We ran r2SCAN on O6PbPtTe (P-31c) and found that its unit cell volume is 259.2 Å³ and its number of formula units Z is 2.

We ran HSE06 on Ba4CoCuO6 (C2/m) and found that its conventional cell volume (Z = 2) is 419.8 Å³.